DFT results

When BaCo2SbAsO8 (space group R3) is calculated with MACE-MPA-0 (machine-learned potential), the cell volume (hexagonal axes) is 580.9 Å³ and the number of formula units Z is 3.
When monoclinic samarium orthoantimonate (space group No. 14) is calculated with r2SCAN meta-GGA, the cell volume (Z = 4) is 311.8 Å³ and the volume per atom is 12.99 Å³.
We ran PBE+D3(BJ) on monoclinic SnPtS<sub>4</sub> (space group No. 12) and found that its cell volume is 245.8 Å³ and its number of formula units Z is 2.
We ran rev-vdW-DF2 on monoclinic FeCoP<sub>2</sub>S<sub>6</sub> (space group No. 5) and found that its cell volume (20 atoms) is 362.0 Å³.
When rhombohedral YFO (space group No. 167) is calculated with PET-OMat-S (machine-learned potential), the cell volume (hexagonal axes, 30 atoms) is 349.9 Å³.
When monoclinic PtNi<sub>3</sub>Si<sub>4</sub> (space group No. 6) is calculated with PET-OMat-S (machine-learned potential), the cell volume (Z = 2) is 207.6 Å³.
When cubic Rb<sub>2</sub>NaScCl<sub>6</sub> (space group No. 225) is calculated with PET-OMat-S+D3(BJ) (machine-learned potential), the cell volume (40 atoms) is 1108 Å³.
When tetragonal Ag<sub>2</sub>Cu<sub>2</sub>BiSb (space group No. 115) is calculated with HSE06 hybrid DFT, the cell volume is 123.0 Å³ and the number of formula units Z is 1.
When orthorhombic CdSSe<sub>4</sub> (space group No. 31) is calculated with PBE+D3(BJ), the cell volume (Z = 2) is 372.3 Å³.
We ran r²SCAN+rVV10 on hexagonal BaTc<sub>3</sub>As<sub>3</sub> (space group No. 176) and found that its cell volume (Z = 2) is 300.2 Å³ and its volume per atom is 21.44 Å³.
We ran r2SCAN meta-GGA on orthorhombic BaNi<sub>2</sub>Al (space group No. 59) and found that its cell volume is 170.2 Å³, its number of atoms in the cell is 8 and its volume per atom is 21.28 Å³.
When orthorhombic Mo<sub>2</sub>Ag<sub>3</sub>Co<sub>3</sub> (space group No. 38) is calculated with PET-OMat-S (machine-learned potential), the cell volume is 237.0 Å³ and the number of formula units Z is 2.
When trigonal NbSn<sub>3</sub>SSe<sub>7</sub> (space group No. 156) is calculated with SCAN+rVV10, the cell volume (Z = 1) is 298.5 Å³ and the volume per atom is 24.87 Å³.
When rhombohedral Nb<sub>8</sub>CuNi<sub>3</sub>Al<sub>12</sub> (space group No. 166) is calculated with PET-OMat-S (machine-learned potential), the cell volume (hexagonal axes) is 1087 Å³, the number of formula units Z is 3 and the volume per atom is 15.10 Å³.
When monoclinic Ti<sub>3</sub>NbZn (space group No. 12) is calculated with r2SCAN meta-GGA, the cell volume is 336.0 Å³, the number of formula units Z is 4 and the volume per atom is 16.80 Å³.
We ran PET-MAD-S 1.6 (machine-learned potential) on orthorhombic CaZnGa<sub>2</sub>Al (space group No. 22) and found that its cell volume (Z = 4) is 382.8 Å³.
We ran PET-OMAD-S (machine-learned potential) on monoclinic BeSnPBi (space group No. 9) and found that its cell volume (16 atoms) is 385.2 Å³.
We ran r2SCAN meta-GGA on tetragonal LiMn<sub>2</sub>AsS (space group No. 129) and found that its cell volume (10 atoms) is 190.8 Å³.
When triclinic K<sub>2</sub>SnSe<sub>3</sub> (space group No. 2) is calculated with r²SCAN+rVV10, the cell volume (12 atoms) is 390.1 Å³.
We ran PET-MAD-S 1.6 (machine-learned potential) on monoclinic Mg<sub>2</sub>AgAu<sub>3</sub>Cd<sub>10</sub> (space group No. 8) and found that its cell volume (Z = 2) is 646.9 Å³ and its volume per atom is 20.22 Å³.
When rhombohedral PbSi<sub>3</sub>C<sub>2</sub>Ge<sub>2</sub> (space group No. 160) is calculated with DFT-LDA, the cell volume (hexagonal axes, 24 atoms) is 386.9 Å³.
We ran PET-MAD-S 1.6 (machine-learned potential) on AlGa3AsP3 (space group R3m) and found that its cell volume (hexagonal axes) is 502.3 Å³ and its number of formula units Z is 3.
We ran r²SCAN+rVV10 on K3Ti2O4F3 (space group Fmm2) and found that its cell volume (48 atoms) is 646.6 Å³.
When cubic Mo<sub>24</sub>AgSi<sub>7</sub> (space group No. 204) is calculated with r2SCAN meta-GGA, the cell volume (64 atoms) is 941.4 Å³ and the volume per atom is 14.71 Å³.